{"formula": "zinc metatitanate", "sg": "I4/mcm", "xc": "rigid-ion Morse (force field)", "unit-cell volume [Å³]": 211.9, "number of atoms in the cell": 20}
{"formula": "ZrTi2Sb", "sg": "Cmcm", "xc": "r2SCAN meta-GGA", "unit-cell volume [Å³]": 320.0, "number of atoms in the cell": 16}
{"formula": "Nb4Mo3Ru", "sg": "Pmmm", "xc": "DFT (PBEsol)", "unit-cell volume (Z = 1) [Å³]": 128.6}
{"formula": "VIr5", "sg": "Cmmm", "xc": "PET-MAD-S 1.6 (machine-learned potential)", "unit-cell volume (Z = 2) [Å³]": 168.1}
{"formula": "DyFeTeO6", "sg": "P-31c", "xc": "r²SCAN+U", "unit-cell volume [Å³]": 223.7, "number of atoms in the cell": 18}
{"formula": "MoPt2", "sg": "Immm", "xc": "DFT (PBE)", "unit-cell volume [Å³]": 92.29, "number of formula units Z": 2}
{"formula": "Ga2Al5P5S3", "sg": "Pmc2_1", "xc": "r²SCANh", "unit-cell volume [Å³]": 633.9, "number of formula units Z": 2}
{"formula": "Sr5BaO6", "sg": "C2/m", "xc": "r2SCAN meta-GGA", "unit-cell volume [Å³]": 428.5, "number of atoms in the cell": 24, "volume per atom [Å³]": 17.85}